First-principles data

We ran DFT (r2SCAN) on Ni2RuSe6 (space group Pbca) and found that its net moment is 0.00 μB/formula unit.

We ran DFT-PBEsol on ScGe2 (space group Cmcm) and found that its net moment is 0.00 μB/formula unit.

We ran DFT-PBE on Fe3Co4Pd5 (space group Pmmm) (remark: another spin order may be lower) and found that its net moment is 17.75 μB/formula unit.

When AgBr13Mo6 (space group P-1) is calculated with r2SCAN+U+rVV10, the net moment is 0.00 μB/formula unit.